At the HSE06 + SOC level, holes in PbAuY (space group F-43m) shows a thermopower S with 1e+18 carriers/cm³ at 900 K of -46 uV/K, a thermopower S with 1e+19 carriers/cm³ at 900 K of -42 uV/K, a thermopower S with 1e+20 carriers/cm³ at 900 K of 1 uV/K and a thermopower S with 1e+21 carriers/cm³ at 900 K of 54 uV/K.
At the r2SCAN + SOC level, n-type carriers in GaSi3C3N (space group Pm) shows a thermopower S with 1e+18 carriers/cm³ at 900 K of -594 uV/K, a thermopower S with 1e+19 carriers/cm³ at 900 K of -397 uV/K, a thermopower S with 1e+20 carriers/cm³ at 900 K of -211 uV/K and a thermopower S with 1e+21 carriers/cm³ at 900 K of -101 uV/K.
According to HSE06 + SOC, n-type carriers in Ge2S3 (space group Pnma) has a thermopower S with 1e+18 carriers/cm³ at 900 K of -512 uV/K, a thermopower S with 1e+19 carriers/cm³ at 900 K of -506 uV/K, a thermopower S with 1e+20 carriers/cm³ at 900 K of -311 uV/K and a thermopower S with 1e+21 carriers/cm³ at 900 K of -119 uV/K.
According to HSE06 + SOC, n-type carriers in AlGaSe3 (space group Cc) has a thermopower S with 1e+18 carriers/cm³ at 900 K of -593 uV/K, a thermopower S with 1e+19 carriers/cm³ at 900 K of -396 uV/K, a thermopower S with 1e+20 carriers/cm³ at 900 K of -211 uV/K and a thermopower S with 1e+21 carriers/cm³ at 900 K of -77 uV/K.
According to HSE06 + SOC, holes in Bi6GeSe10 (space group R-3m) has a thermopower S with 1e+20 carriers/cm³ at 900 K of 239 uV/K and a thermopower S with 1e+21 carriers/cm³ at 900 K of 112 uV/K.
At the HSE06 + SOC level, holes in BaSr5S6 (space group C2/m) shows a thermopower S with 1e+18 carriers/cm³ at 900 K of 731 uV/K, a thermopower S with 1e+19 carriers/cm³ at 900 K of 533 uV/K, a thermopower S with 1e+20 carriers/cm³ at 900 K of 338 uV/K and a thermopower S with 1e+21 carriers/cm³ at 900 K of 162 uV/K.
At the HSE06 + SOC level, n-type carriers in IrPTe (space group P213) shows a thermopower S with 1e+18 carriers/cm³ at 900 K of -592 uV/K, a thermopower S with 1e+19 carriers/cm³ at 900 K of -396 uV/K, a thermopower S with 1e+20 carriers/cm³ at 900 K of -210 uV/K and a thermopower S with 1e+21 carriers/cm³ at 900 K of -92 uV/K.
According to r2SCAN + SOC, electrons in cubic Rb2TiF6 (space group Fm-3m) (remark: The electrons are so heavy that they may hop rather than move in bands, which the calculation assumes) has a thermopower S with 1e+18 carriers/cm³ at 900 K of -901 uV/K, a thermopower S with 1e+19 carriers/cm³ at 900 K of -703 uV/K, a thermopower S with 1e+20 carriers/cm³ at 900 K of -504 uV/K and a thermopower S with 1e+21 carriers/cm³ at 900 K of -304 uV/K.
According to r2SCAN + SOC, n-type carriers in YB2C2 (space group P4/mbm) (remark: The undoped crystal's own electrons and holes change the coefficient by 10 μV/K or more up to 10²⁰ per cm³ at 300 K, up to 10²¹ at 600 K and up to 10²¹ at 900 K, and the second set's often at heavier doping and lower temperature too. Those values hang on the overlap, and on giving electrons and holes the same relaxation time. r2SCAN can close a real gap. HSE06 gives these bands no gap) has a thermopower S with 1e+18 carriers/cm³ at 900 K of -13 uV/K, a thermopower S with 1e+19 carriers/cm³ at 900 K of -13 uV/K, a thermopower S with 1e+20 carriers/cm³ at 900 K of -13 uV/K and a thermopower S with 1e+21 carriers/cm³ at 900 K of -12 uV/K.
According to HSE06 + SOC, holes in GeAsS (space group Pnna) has a thermopower S with 1e+18 carriers/cm³ at 900 K of 766 uV/K, a thermopower S with 1e+19 carriers/cm³ at 900 K of 568 uV/K, a thermopower S with 1e+20 carriers/cm³ at 900 K of 370 uV/K and a thermopower S with 1e+21 carriers/cm³ at 900 K of 178 uV/K.
According to r2SCAN + SOC, holes in lanthanum oxytelluride (space group I4/mmm) has a thermopower S with 1e+18 carriers/cm³ at 900 K of 744 uV/K, a thermopower S with 1e+19 carriers/cm³ at 900 K of 547 uV/K, a thermopower S with 1e+20 carriers/cm³ at 900 K of 353 uV/K and a thermopower S with 1e+21 carriers/cm³ at 900 K of 172 uV/K.
According to r2SCAN + SOC, holes in SnP4 (space group P21/c) (remark: The undoped crystal's own electrons and holes change the coefficient by 10 μV/K or more up to 10²⁰ per cm³ at 300 K, up to 10²⁰ at 600 K and up to 10²¹ at 900 K, and the second set's often at heavier doping and lower temperature too. Those values, of which some even have their sign reversed, hang on the overlap, and on giving electrons and holes the same relaxation time. r2SCAN can close a real gap. HSE06 gives these bands no gap) has a thermopower S with 1e+18 carriers/cm³ at 900 K of -7 uV/K, a thermopower S with 1e+19 carriers/cm³ at 900 K of -6 uV/K, a thermopower S with 1e+20 carriers/cm³ at 900 K of 2 uV/K and a thermopower S with 1e+21 carriers/cm³ at 900 K of 53 uV/K.
According to HSE06 + SOC, n-type carriers in lithium gallium disulfide (space group Pna21) has a thermopower S with 1e+18 carriers/cm³ at 900 K of -633 uV/K, a thermopower S with 1e+19 carriers/cm³ at 900 K of -438 uV/K, a thermopower S with 1e+20 carriers/cm³ at 900 K of -268 uV/K and a thermopower S with 1e+21 carriers/cm³ at 900 K of -145 uV/K.
At the HSE06 + SOC level, holes in Al2Sr3Si2 (space group Immm) shows a thermopower S with 1e+18 carriers/cm³ at 900 K of -7 uV/K, a thermopower S with 1e+19 carriers/cm³ at 900 K of -7 uV/K, a thermopower S with 1e+20 carriers/cm³ at 900 K of -7 uV/K and a thermopower S with 1e+21 carriers/cm³ at 900 K of -10 uV/K.
At the HSE06 + SOC level, n-type carriers in SnSrS3 (space group Pnma) shows a thermopower S with 1e+18 carriers/cm³ at 900 K of -657 uV/K, a thermopower S with 1e+19 carriers/cm³ at 900 K of -459 uV/K, a thermopower S with 1e+20 carriers/cm³ at 900 K of -264 uV/K and a thermopower S with 1e+21 carriers/cm³ at 900 K of -92 uV/K.
According to HSE06 + SOC, holes in Al4Ba3O9 (space group P-1) (remark: The holes are so heavy that they may hop rather than move in bands, which the calculation assumes) has a thermopower S with 1e+18 carriers/cm³ at 900 K of 812 uV/K, a thermopower S with 1e+19 carriers/cm³ at 900 K of 614 uV/K, a thermopower S with 1e+20 carriers/cm³ at 900 K of 416 uV/K and a thermopower S with 1e+21 carriers/cm³ at 900 K of 220 uV/K.
At the HSE06 + SOC level, holes in niobium oxide trifluoride (space group Cmcm) shows a thermopower S with 1e+18 carriers/cm³ at 900 K of 767 uV/K, a thermopower S with 1e+19 carriers/cm³ at 900 K of 569 uV/K, a thermopower S with 1e+20 carriers/cm³ at 900 K of 371 uV/K and a thermopower S with 1e+21 carriers/cm³ at 900 K of 175 uV/K.
At the HSE06 + SOC level, n-type carriers in AuYBaTe2Se (space group Cmcm) shows a thermopower S with 1e+18 carriers/cm³ at 900 K of -593 uV/K, a thermopower S with 1e+19 carriers/cm³ at 900 K of -398 uV/K, a thermopower S with 1e+20 carriers/cm³ at 900 K of -211 uV/K and a thermopower S with 1e+21 carriers/cm³ at 900 K of -75 uV/K.
At the HSE06 + SOC level, n-type carriers in high-temperature clinoenstatite (magnesium metasilicate) shows a thermopower S with 1e+18 carriers/cm³ at 900 K of -531 uV/K, a thermopower S with 1e+19 carriers/cm³ at 900 K of -334 uV/K and a thermopower S with 1e+20 carriers/cm³ at 900 K of -153 uV/K.
According to HSE06 + SOC, holes in BaMo2O4(PO4)2 (space group P21/c) (remark: The holes are so heavy that they may hop rather than move in bands, which the calculation assumes) has a thermopower S with 1e+18 carriers/cm³ at 900 K of 842 uV/K, a thermopower S with 1e+19 carriers/cm³ at 900 K of 644 uV/K, a thermopower S with 1e+20 carriers/cm³ at 900 K of 445 uV/K and a thermopower S with 1e+21 carriers/cm³ at 900 K of 246 uV/K.
At the HSE06 + SOC level, holes in Sr(ClO3)2 (space group Fdd2) (remark: The holes are so heavy that they may hop rather than move in bands, which the calculation assumes) shows a thermopower S with 1e+18 carriers/cm³ at 900 K of 854 uV/K, a thermopower S with 1e+19 carriers/cm³ at 900 K of 656 uV/K, a thermopower S with 1e+20 carriers/cm³ at 900 K of 457 uV/K and a thermopower S with 1e+21 carriers/cm³ at 900 K of 258 uV/K.
According to r2SCAN + SOC, holes in SnSrSe2 (space group Cm) (remark: The undoped crystal's own electrons and holes change the coefficient by 10 μV/K or more up to 10¹⁸ per cm³ at 600 K and up to 10¹⁹ at 900 K, and the second set's often at heavier doping and lower temperature too. Those values hang on the gap, and on giving electrons and holes the same relaxation time. r2SCAN usually makes a gap too narrow. HSE06 gives these bands a gap of 0.62 eV) has a thermopower S with 1e+18 carriers/cm³ at 900 K of 165 uV/K, a thermopower S with 1e+19 carriers/cm³ at 900 K of 301 uV/K and a thermopower S with 1e+20 carriers/cm³ at 900 K of 171 uV/K.
At the HSE06 + SOC level, holes in Ba9Ge4O (space group I4/m) shows a thermopower S with 1e+18 carriers/cm³ at 900 K of -188 uV/K, a thermopower S with 1e+20 carriers/cm³ at 900 K of 283 uV/K and a thermopower S with 1e+21 carriers/cm³ at 900 K of 158 uV/K.
According to HSE06 + SOC, holes in In4P6N12S (space group Cm) has a thermopower S with 1e+18 carriers/cm³ at 900 K of 724 uV/K, a thermopower S with 1e+19 carriers/cm³ at 900 K of 528 uV/K, a thermopower S with 1e+20 carriers/cm³ at 900 K of 330 uV/K and a thermopower S with 1e+21 carriers/cm³ at 900 K of 127 uV/K.
According to r2SCAN + SOC, holes in GaCsHP3O10 (space group C2) (remark: The holes are so heavy that they may hop rather than move in bands, which the calculation assumes) has a thermopower S with 1e+18 carriers/cm³ at 900 K of 842 uV/K, a thermopower S with 1e+19 carriers/cm³ at 900 K of 643 uV/K, a thermopower S with 1e+20 carriers/cm³ at 900 K of 445 uV/K and a thermopower S with 1e+21 carriers/cm³ at 900 K of 245 uV/K.
According to r2SCAN + SOC, electrons in Hg4CdTeSe4 (space group I-4m2) (remark: The undoped crystal's own electrons and holes change the coefficient by 10 μV/K or more up to 10¹⁸ per cm³ at 300 K, up to 10¹⁹ at 600 K and up to 10¹⁹ at 900 K, and the second set's often at heavier doping and lower temperature too. Those values hang on the gap, and on giving electrons and holes the same relaxation time. r2SCAN can close a real gap) has a thermopower S with 1e+18 carriers/cm³ at 900 K of -65 uV/K, a thermopower S with 1e+19 carriers/cm³ at 900 K of -78 uV/K and a thermopower S with 1e+20 carriers/cm³ at 900 K of -63 uV/K.
At the HSE06 + SOC level, n-type carriers in Sn3S4 (space group C2/m) shows a thermopower S with 1e+18 carriers/cm³ at 900 K of -421 uV/K, a thermopower S with 1e+19 carriers/cm³ at 900 K of -331 uV/K, a thermopower S with 1e+20 carriers/cm³ at 900 K of -186 uV/K and a thermopower S with 1e+21 carriers/cm³ at 900 K of -119 uV/K.
According to HSE06 + SOC, holes in BeAg2GeSe4 (space group I-4) has a thermopower S with 1e+18 carriers/cm³ at 900 K of 719 uV/K, a thermopower S with 1e+19 carriers/cm³ at 900 K of 522 uV/K, a thermopower S with 1e+20 carriers/cm³ at 900 K of 331 uV/K and a thermopower S with 1e+21 carriers/cm³ at 900 K of 165 uV/K.
According to HSE06, electrons in KPrPdO3 (space group C2/m) has a thermopower S with 1e+18 carriers/cm³ at 900 K of -711 uV/K, a thermopower S with 1e+19 carriers/cm³ at 900 K of -512 uV/K, a thermopower S with 1e+20 carriers/cm³ at 900 K of -314 uV/K and a thermopower S with 1e+21 carriers/cm³ at 900 K of -120 uV/K.
According to HSE06 + SOC, holes in NbCu3Se2S2 (space group Cmm2) has a thermopower S with 1e+18 carriers/cm³ at 900 K of 706 uV/K, a thermopower S with 1e+19 carriers/cm³ at 900 K of 508 uV/K, a thermopower S with 1e+20 carriers/cm³ at 900 K of 318 uV/K and a thermopower S with 1e+21 carriers/cm³ at 900 K of 150 uV/K.
At the r2SCAN + SOC level, n-type carriers in ZrK2Ge2O7 (space group C2/c) shows a thermopower S with 1e+18 carriers/cm³ at 900 K of -571 uV/K, a thermopower S with 1e+19 carriers/cm³ at 900 K of -375 uV/K, a thermopower S with 1e+20 carriers/cm³ at 900 K of -196 uV/K and a thermopower S with 1e+21 carriers/cm³ at 900 K of -83 uV/K.
At the r2SCAN + SOC level, holes in Cu3SbSe4 (space group I-42m) (remark: The undoped crystal's own electrons and holes change the coefficient by 10 μV/K or more up to 10²¹ per cm³ at 300 K, up to 10²¹ at 600 K and up to 10²¹ at 900 K, and the second set's often at heavier doping and lower temperature too. Those values hang on the overlap, and on giving electrons and holes the same relaxation time. r2SCAN can close a real gap. HSE06 gives these bands no gap) shows a thermopower S with 1e+18 carriers/cm³ at 900 K of 44 uV/K, a thermopower S with 1e+19 carriers/cm³ at 900 K of 44 uV/K, a thermopower S with 1e+20 carriers/cm³ at 900 K of 46 uV/K and a thermopower S with 1e+21 carriers/cm³ at 900 K of 57 uV/K.